Q: What does r2SCAN+D3(BJ) give for the neutral W vacancy (VW) (8-fold site) in W6PCl17 (No. 44) (supercell size: 24 atoms)?
A: The mean outward NN displacement Δr around the defect is 0.052 Å and the greatest distance moved by any host atom is 0.616 Å.

Q: What does PBEsol give for neutral Fe on the Al site (FeAl) in Li2FeAlO4 (No. 31) (supercell size: 32 atoms)?
A: The mean outward NN displacement Δr around the defect is 0.105 Å and the greatest distance moved by any host atom is 0.119 Å.

Task: estimate the r²SCAN result for the neutral As vacancy (VAs) in InAs (supercell size: 32 atoms).
Answer: mean outward NN displacement Δr around the defect -0.271 Å and greatest distance moved by any host atom 0.271 Å

Task: estimate the PBEsol result for the neutral Sr vacancy (VSr) in SrPdIn (No. 157) (supercell size: 27 atoms).
Answer: mean outward NN displacement Δr around the defect -0.040 Å and greatest distance moved by any host atom 0.201 Å

Task: estimate the PBEsol result for a neutral Mn-on-In antisite (site 2 of 2) in MnPt12In3 (P4/mmm) (32-atom cell).
Answer: mean outward NN displacement Δr around the defect -0.042 Å and greatest distance moved by any host atom 0.069 Å

Q: What does PBEsol give for neutral In on the Te site (InTe) in In2STe2 (No. 43) (supercell size: 30 atoms)?
A: The mean outward NN displacement Δr around the defect is -0.157 Å and the greatest distance moved by any host atom is 0.727 Å.

Q: What does r²SCAN give for a neutral Fe vacancy (site 1 of 5) in Fe14AlSi (P4/mmm) (32-atom cell)?
A: The mean outward NN displacement Δr around the defect is -0.096 Å and the greatest distance moved by any host atom is 0.096 Å.